First-principles data

At the HSE06 level, Cl1 F6 Na1 in R-3m shows a conventional cell volume (hexagonal axes) of 348.7 Å³ and a number of atoms in the cell of 24. According to PET-OMat-S (machine-learned potential), CoNiAg2Cu4 in P4/nmm has a conventional cell volume of 209.1 Å³, a number of formula units Z of 2 and a volume per atom of 13.07 Å³. According to r²SCAN, K1 Nb1 O6 Sb1 Sr1 in F-43m has a conventional cell volume (40 atoms) of 546.9 Å³. At the SevenNet-0 (machine-learned potential) level, NiGe2 in Pnnm shows a volume of the conventional unit cell of 96.16 Å³ and a number of formula units Z of 2. At the PBEsol+D3(BJ) level, CuAu-ordered GaAs0.5P0.5 in P-4m2 shows a conventional cell volume of 84.86 Å³ and a number of atoms in the cell of 4. At the r²SCAN+rVV10 level, h-BN shows a unit-cell volume (4 atoms) of 35.04 Å³. According to PBEsol, Co2 Er1 Zr1 in P4/mmm has a volume of the conventional unit cell (4 atoms) of 65.72 Å³. According to PBEsol+D3(BJ), Cl2 H5 N1 in Imm2 has a cell volume V (Z = 2) of 205.8 Å³. At the r²SCAN+D4 level, ordered GaP0.5Sb0.5 in P-4m2 shows a volume of the unit cell of 191.9 Å³ and a number of atoms in the cell of 8. According to SevenNet-l3i5 (machine-learned potential), Ag2 F4 Li1 in Fd-3m has a unit cell volume (Z = 8) of 816.5 Å³ and a volume per atom of 14.58 Å³. At the PBEsol level, Mo1 V1 in Pm-3m shows a cell volume (2 atoms) of 28.01 Å³. According to HSE06+D3(BJ), S2 Te1 in P212121 has a cell volume of 305.1 Å³ and a number of atoms in the cell of 12.